Calculated properties

When Zr3Fe8Sn [R3m] is calculated with r2SCAN+SOC, the spin-only magnetisation is 1.05 T. We ran r2SCAN+SOC on ZnGaCr4Se8 [F-43m] and found that its spin-only magnetisation is 0.50 T. When Fe4Pt5 [I4/mmm] is calculated with r2SCAN+SOC, the spin-only magnetisation is 1.36 T. When Pd7Pt2 [P-31m] is calculated with r2SCAN+SOC, the spin-only magnetisation is 0.33 T.